BiRhSe (space group P213) / r2SCAN meta-GGA (remark: signs depend on the cell's orientation) / ionic Pockels coefficient r41: 0.30 pm/V
Cd2MgSe3 (space group #44) / r²SCAN and r²SCAN+rVV10 (remark: signs depend on the cell's orientation) / ionic Pockels coefficient r51: 0.73 pm/V / ionic Pockels coefficient r13: 0.74 pm/V / ionic Pockels coefficient r42: -0.52 pm/V / ionic Pockels coefficient r23: -0.40 pm/V / ionic Pockels coefficient r33: 0.09 pm/V
Ag2KPS4 (space group #121) / r2SCAN meta-GGA (remark: signs depend on the cell's orientation) / ionic Pockels coefficient r41: 2.18 pm/V / ionic Pockels coefficient r63: 1.76 pm/V
ordered Sn0.75Ge0.25S (space group #6) / r²SCAN and r²SCAN+rVV10 (remark: signs depend on the cell's orientation) / ionic Pockels coefficient r33: -2.81 pm/V / ionic Pockels coefficient r62: -0.08 pm/V / ionic Pockels coefficient r13: -0.92 pm/V / ionic Pockels coefficient r23: -0.60 pm/V / ionic Pockels coefficient r11: 1.68 pm/V / ionic Pockels coefficient r51: -0.56 pm/V
zirconium tungsten molybdate (space group #156) / r²SCAN and r²SCAN+rVV10 (remark: signs depend on the cell's orientation) / ionic Pockels coefficient r22: 0.62 pm/V / ionic Pockels coefficient r51: 0.66 pm/V / ionic Pockels coefficient r13: 0.23 pm/V / ionic Pockels coefficient r33: 0.00 pm/V
orthorhombic silver aluminate / r2SCAN meta-GGA (remark: signs depend on the cell's orientation) / ionic Pockels coefficient r33: 1.83 pm/V / ionic Pockels coefficient r23: -1.25 pm/V / ionic Pockels coefficient r42: -0.60 pm/V / ionic Pockels coefficient r51: -0.24 pm/V / ionic Pockels coefficient r13: 0.20 pm/V
SrAl2P2O8F2 (space group #19) / r2SCAN meta-GGA (remark: signs depend on the cell's orientation) / ionic Pockels coefficient r63: 0.36 pm/V / ionic Pockels coefficient r41: -0.37 pm/V / ionic Pockels coefficient r52: 0.13 pm/V
β-gallium(III) selenide / r2SCAN meta-GGA (remark: signs depend on the cell's orientation) / ionic Pockels coefficient r33: -1.98 pm/V / ionic Pockels coefficient r21: -0.36 pm/V / ionic Pockels coefficient r62: -0.33 pm/V / ionic Pockels coefficient r23: 1.09 pm/V / ionic Pockels coefficient r11: -0.03 pm/V / ionic Pockels coefficient r42: 0.60 pm/V
6H-zinc selenide / r2SCAN meta-GGA (remark: signs depend on the cell's orientation) / ionic Pockels coefficient r33: -0.26 pm/V / ionic Pockels coefficient r13: 0.16 pm/V / ionic Pockels coefficient r51: 0.15 pm/V
Ca2BiO2(AsO4) (space group Cmc21) / r2SCAN meta-GGA (remark: signs depend on the cell's orientation) / ionic Pockels coefficient r13: 0.95 pm/V / ionic Pockels coefficient r23: 0.56 pm/V / ionic Pockels coefficient r51: 0.31 pm/V / ionic Pockels coefficient r33: -0.29 pm/V / ionic Pockels coefficient r42: 0.41 pm/V
CaSi7N10 (space group #7) / r2SCAN meta-GGA (remark: signs depend on the cell's orientation) / ionic Pockels coefficient r33: 2.88 pm/V / ionic Pockels coefficient r13: 2.12 pm/V / ionic Pockels coefficient r53: -1.99 pm/V / ionic Pockels coefficient r23: -1.65 pm/V / ionic Pockels coefficient r11: 0.64 pm/V / ionic Pockels coefficient r51: 0.33 pm/V
WCu2Te4 (space group #121) / r²SCAN and r²SCAN+rVV10 (remark: signs depend on the cell's orientation) / ionic Pockels coefficient r41: 0.79 pm/V / ionic Pockels coefficient r63: 0.94 pm/V
SnSrN2 (space group #122) / r2SCAN meta-GGA (remark: signs depend on the cell's orientation) / ionic Pockels coefficient r63: -2.22 pm/V / ionic Pockels coefficient r41: -0.71 pm/V
ordered Mg0.5Cd0.5Te (space group #31) / r²SCAN and r²SCAN+rVV10 (remark: signs depend on the cell's orientation) / ionic Pockels coefficient r33: -0.53 pm/V / ionic Pockels coefficient r13: 0.38 pm/V / ionic Pockels coefficient r51: 0.28 pm/V / ionic Pockels coefficient r23: 0.26 pm/V / ionic Pockels coefficient r42: 0.21 pm/V
lithium hydrazinium fluoroberyllate (space group #33) / r2SCAN meta-GGA (remark: signs depend on the cell's orientation) / ionic Pockels coefficient r13: 0.94 pm/V / ionic Pockels coefficient r51: 0.89 pm/V / ionic Pockels coefficient r33: 0.59 pm/V / ionic Pockels coefficient r23: -0.80 pm/V / ionic Pockels coefficient r42: 0.06 pm/V
C11H10Cl2N4OZn (space group #43) / r²SCAN and r²SCAN+rVV10 (remark: signs depend on the cell's orientation) / ionic Pockels coefficient r33: 2.75 pm/V / ionic Pockels coefficient r13: 1.43 pm/V / ionic Pockels coefficient r51: 1.14 pm/V / ionic Pockels coefficient r23: -1.09 pm/V / ionic Pockels coefficient r42: -0.75 pm/V
Zn2GeSe4 (space group #121) / r2SCAN meta-GGA (remark: signs depend on the cell's orientation) / ionic Pockels coefficient r41: 0.45 pm/V / ionic Pockels coefficient r63: -0.10 pm/V
PdNa2Se2 (space group #36) / r2SCAN meta-GGA (remark: signs depend on the cell's orientation) / ionic Pockels coefficient r51: -0.64 pm/V / ionic Pockels coefficient r33: 2.97 pm/V / ionic Pockels coefficient r13: 0.21 pm/V / ionic Pockels coefficient r42: 0.15 pm/V / ionic Pockels coefficient r23: -1.16 pm/V
AlAg2BO4 (space group #82) / r2SCAN meta-GGA (remark: signs depend on the cell's orientation) / ionic Pockels coefficient r63: 2.06 pm/V / ionic Pockels coefficient r41: 0.99 pm/V / ionic Pockels coefficient r51: -0.14 pm/V / ionic Pockels coefficient r13: 0.31 pm/V
chalcopyrite MgSnAs2 (space group I-42d) / r²SCAN and r²SCAN+rVV10 (remark: signs depend on the cell's orientation) / ionic Pockels coefficient r63: 0.97 pm/V / ionic Pockels coefficient r41: 0.88 pm/V
wurtzite-stannite CdCu2SiSe4 / r2SCAN meta-GGA (remark: signs depend on the cell's orientation) / ionic Pockels coefficient r33: 0.51 pm/V / ionic Pockels coefficient r23: -0.78 pm/V / ionic Pockels coefficient r42: -0.51 pm/V / ionic Pockels coefficient r13: -0.43 pm/V / ionic Pockels coefficient r51: -0.43 pm/V
Ga2Te2Se (space group #9) / r²SCAN and r²SCAN+rVV10 (remark: signs depend on the cell's orientation) / ionic Pockels coefficient r33: 0.92 pm/V / ionic Pockels coefficient r11: 1.60 pm/V / ionic Pockels coefficient r13: -1.65 pm/V / ionic Pockels coefficient r51: -0.53 pm/V / ionic Pockels coefficient r53: 0.51 pm/V / ionic Pockels coefficient r31: 0.11 pm/V
GaCuSiSe4 (space group #82) / r2SCAN meta-GGA (remark: signs depend on the cell's orientation) / ionic Pockels coefficient r41: -0.99 pm/V / ionic Pockels coefficient r63: -0.65 pm/V / ionic Pockels coefficient r51: 0.15 pm/V / ionic Pockels coefficient r13: 0.24 pm/V
Zn2OSe (space group #122) / r2SCAN meta-GGA (remark: signs depend on the cell's orientation) / ionic Pockels coefficient r41: -0.66 pm/V / ionic Pockels coefficient r63: -0.46 pm/V